* CaTlF3 (Imma, no. 74): r2SCAN+rVV10 total spin moment per formula unit 0.00 μB
* Cs4ZnSbCl3 (P4/nmm): r2SCAN+rVV10 net magnetic moment per f.u. 0.00 μ_B
* Sr3PtBO2N (P4/nmm): r2SCAN+rVV10 total spin moment 0.00 μB/formula unit
* Bi2Sr4Te3I2 (R-3m, no. 166): optB86b-vdW total spin moment 0.00 μB/formula unit
* PbP (R3m, no. 160): r2SCAN meta-GGA net magnetic moment 0.00 μB per formula unit
* CoLi2Si2N5 (Cmc21, no. 36): r2SCAN meta-GGA net magnetic moment per f.u. 0.00 μ_B
* W2Fe6C (Pmmm): r2SCAN meta-GGA total spin moment 14.30 μB/formula unit
* Nb2CoO6 (P42/mnm, no. 136): HSE12 (remark: other calculations of this phase find no net moment) net magnetic moment per f.u. 3.00 μ_B
* BiLaO3 (Pnma, no. 62): HSE06 hybrid DFT total magnetic moment 0.00 μB per formula unit
* YCo3 (R-3m): r2SCAN meta-GGA magnetic moment 4.03 μB/formula unit
* Sc4Ru7Ge6 (Im-3m): r2SCAN meta-GGA magnetic moment 0.00 μB per formula unit
* PtNi2 (I4/mmm): DFT (PBEsol) total magnetic moment 1.57 μB/formula unit